MgIr2Zn6 in R-3m by r2SCAN => reflectance trough wavelength 500 nm, R_min at the reflectivity dip 39 %
PtIrTiMg in I4̄m2, tetragonal by r2SCAN => reflectance trough wavelength 470 nm, R_min at the reflectivity dip 50 %
Al₄PdEuSi₂ in P4/mmm, tetragonal by r2SCAN => reflectance trough wavelength 580 nm, R_min at the reflectivity dip 51 %
Zn₃Y₃Si₂ in Cmcm, orthorhombic by r2SCAN => reflectance trough wavelength 400 nm, R_min at the reflectivity dip 36 %
GaSbTe2 in R-3m by r2SCAN+rVV10 => reflectance trough wavelength 570 nm, R_min at the reflectivity dip 69 %
ordered Ba₀.₅Ca₀.₅Au₂ in P6/mmm, hexagonal by r2SCAN => reflectance trough wavelength 400 nm, R_min at the reflectivity dip 31 %
NbTe3 in Cmcm by r2SCAN+rVV10 => reflectance trough wavelength 720 nm, R_min at the reflectivity dip 42 %
ordered ZrZnGa₀.₅Al₀.₅ in P6̄m2, hexagonal by r2SCAN => reflectance trough wavelength 440 nm, R_min at the reflectivity dip 43 %
Ga₂Ca₃ in Immm, orthorhombic by r2SCAN => reflectance trough wavelength 600 nm, R_min at the reflectivity dip 55 %
CuCa₆Sb₂ in P6̄2m, hexagonal by r2SCAN+rVV10 => reflectance trough wavelength 520 nm, R_min at the reflectivity dip 17 %
Mn in I4/mmm, tetragonal by r2SCAN => reflectance trough wavelength 400 nm, R_min at the reflectivity dip 29 %
Ca3Mg2Pt3In in Amm2 by r2SCAN => reflectance trough wavelength 420 nm, R_min at the reflectivity dip 38 %
ordered SrAu₃In₀.₅Ga₀.₅ in C2/m, monoclinic by r2SCAN => reflectance trough wavelength 560 nm, R_min at the reflectivity dip 61 %
ZnLa₃N in Pm3̄m, cubic by r2SCAN+rVV10 => reflectance trough wavelength 550 nm, R_min at the reflectivity dip 58 %
Ag₄RhMg₅ in P4/mmm, tetragonal by r2SCAN => reflectance trough wavelength 600 nm, R_min at the reflectivity dip 68 %
Sc5CBi2Sb in P4/mmm by r2SCAN => reflectance trough wavelength 580 nm, R_min at the reflectivity dip 39 %